With DFT-r2SCAN, we obtain for Pt₆MnTi (P4/mmm, No. 123) a formation energy relative to the convex hull of 0.0 meV/atom, an atomisation energy per atom of 6.00 eV atom⁻¹, an electronic density of states at the Fermi level N(EF) of 0.66 per eV per atom, a bare electronic specific heat coefficient γ of 12.56 mJ/(mol K²), a ρ of 17.61 g/cc and a ΔEf with SOC of -0.725 eV atom⁻¹.

With PBEsol+DMFT, we obtain for Ti4BO (P2/m) a linear specific heat coefficient γ of 13.344 mJ/(mol K²).